## B2O6TaTl in R-3
DFT-PBEsol results
magnetic moment: 0.00 μB per formula unit

## Ca3InAs3 in Pnma
DFT-r2SCAN results
total magnetic moment: 0.00 μB per formula unit

## 1T-vanadium disulfide
DFT (LDA) results
magnetic moment per formula unit: 0.14 μB

## Sr2TaP2 in P-1
DFT-r2SCAN results
magnetic moment per formula unit: 0.00 μB